{"compound": "ordered LiTe0.75S0.25", "space_group": "No. 1", "method": "r2SCAN", "mean Te NN distance [Å]": 2.699}